DFT results

Within r²SCAN, InPt$_{2}$Sr (space group Pmma) is found to have an interband ε2 (3 eV) of 8.8 and an interband ε2 (5 eV) of 4.6.
Within r2SCAN+rVV10, LiLuRb$_{2}$Sb$_{2}$ (space group Ibam) is found to have a formation energy of -0.84 eV per atom.
Within the study of a defect in HSE06 (with r2SCAN+rVV10's lattice and size correction), F$_{\mathrm{O}}$ in cesium nitrate (CsNO$_{3}$) (space group R3m) is found to have a dopant donor level below the conduction-band bottom, by HSE06 of 3.93 eV, a defect's acceptor level by HSE06, above the valence-band top of 2.30 eV and a defect's deepest level by HSE06, from the nearer band edge of 2.30 eV.
Within r²SCAN, TiVW$_{6}$ (space group P4/mmm) is found to have a unscreened plasma energy of free electrons of 6.79 eV, a lowest plasmon of 15.64 eV, a plasmonic quality −ε1/ε2 at 633 nm of 0.08, a sunlight absorbed by an opaque piece of 36 %, a daylight through a 10 nm film of 20 % and a width of hyperbolic range of 0.00 eV.
AlB2-type yttrium disilicide (+1.2% uniaxial strain along [1-100]) was studied in r²SCAN, where its mean transverse strain equals -0.936 %.
Within r2SCAN+U, Na$_{3}$O$_{4}$U (space group P2/c) is found to have a mean Bader basin volume (Na) of 8.4 Å³, a mean Bader basin volume (U) of 15.8 Å³ and a mean Bader basin volume (O) of 17.0 Å³.
Ba$_{4}$HfNb$_{9}$O$_{18}$ (space group P4/mmm) was studied in r²SCAN, where its permittivity at 633 nm (ε1) equals 6.1 and its permittivity at 633 nm (ε2) equals 8.5.
Within r²SCAN, BaCaGa$_{4}$O$_{8}$ (space group P$\bar{3}$1m) is found to have an electron Frohlich coupling of 3.68, an electron polaron binding of 129 meV, an electron polaron mass of 0.82 m_e and a mean longitudinal polar phonon of 33 meV.
Within r²SCAN, ScFeRu2 (space group Fm-3m) is found to have a volume of 14.6 Å³ per atom.
Within r²SCAN, AlCdGaNa$_{2}$Se$_{8}$Zn$_{3}$ (space group P1) is found to have a hole mass (harmonic mean over directions) of 0.501 m_e, a shear modulus (Hill average) of 16.58 GPa, a Young's modulus (Hill average) of 44.65 GPa, a Poisson's ratio (Hill average) of 0.346 and a longitudinal speed of sound in a polycrystal of 3.999 km/s.
As$_{2}$P$_{2}$TiZr$_{3}$ (space group P3m1) was studied in r²SCAN, where its states at the Fermi level per eV per atom of its element (Zr 4d) equals 0.49, its states at the Fermi level per eV per atom of its element (Ti 3d) equals 0.71, its states at the Fermi level per eV per atom of its element (As 4s) equals 0.005, its states at the Fermi level per eV per atom of its element (As 4p) equals 0.045 and its states at the Fermi level per eV per atom of its element (P 3p) equals 0.030.
Experimentally, AlI3 (P21/c) has a formation enthalpy of -302.9 kJ/mol (polycrystal, 298.15 K, solution calorimetry). Within SCAN, aluminum iodide (AlI$_{3}$) (space group P2$_{1}$/c) is found to have a formation energy of -0.72 eV per atom.
Nb$_{2}$O$_{8}$PmY (space group I$\bar{4}$) was studied in r²SCAN (remark: 4f levels left out), where its energy above hull equals 6 meV/atom and its density equals 5.91 g/cm³.
Within r2SCAN+rVV10, orthorhombic MgSiN$_{2}$(010) on a cubic C(110) substrate is found to have a shortest distance across of 1.44 Å.
Within r²SCAN, AlCaNi$_{2}$ (space group P6$_{3}$/mmc) is found to have a states at the Fermi level of 0.58 per eV per atom.
Within r²SCAN, Ge$_{3}$HfSc$_{2}$ (space group Cmcm) is found to have a density of 7.20 g/cm³, an energy above competing phases of 0 meV/atom, a cohesive energy of 5.17 eV/atom and a states at Fermi level of 0.34 per eV per atom.
BPbTm$_{3}$ (space group Pm$\bar{3}$m) was studied in MVS, where its magnetic moment equals 1.18 μB per atom.
Ga$_{2}$Ni$_{3}$Sb$_{4}$ (space group I4/mmm) was studied in r2SCAN+rVV10, where its volume equals 20.8 Å³ per atom.
ordered Hf$_{0.5}$Zr$_{0.5}$O$_{2}$ (space group I4$_{1}$/a) was studied in r²SCAN, where its hole mass (in the ab plane) equals 3.0 m_e and its hole mass (along c) equals 1.1 m_e.
Within r²SCAN, BaSrCu2 (space group P4/mmm) (on the lattice of BaSrZn2) is found to have a resistivity from phonons at 300 K (in the basal plane) of 56.00 μΩ cm, a resistivity from phonons at 300 K (along c) of 55.55 μΩ cm, an electron-phonon coupling constant λ of 0.836 and an electrons' mean free path at 300 K of 2.876 nm.
Within PET-MAD-S 1.6 (machine-learned potential), Ca$_{3}$Li$_{3}$SnZn$_{5}$ (space group Imm2) is found to have a highest zone-centre vibration of the computed cell of 394.0 cm⁻¹.
Within PBEsol+DMFT, L12 Ni$_{3}$Sn (space group Pm$\bar{3}$m) is found to have a largest lasting moment of a d shell in the paramagnet of 0.084 μB, a largest instantaneous moment of a d shell of 0.985 μB and a mass enhancement of the quasiparticles of 1.605.
AsHf$_{2}$(10$\bar{1}$0) surface (space group P$\bar{6}$2m) (6.2 Å film) was studied in HSE06, where its calculated band gap equals 0.00 eV.
Cu$_{3}$Ge$_{5}$K$_{2}$O$_{14}$ (space group P$\bar{1}$) was studied in r²SCAN, where its bulk over shear modulus equals 1.79, its longitudinal sound speed equals 4.90 km/s, its transverse sound speed equals 2.77 km/s, its mean sound speed equals 3.08 km/s, its Debye temperature equals 385 K and its minimum lattice thermal conductivity equals 1.0 W/(m K).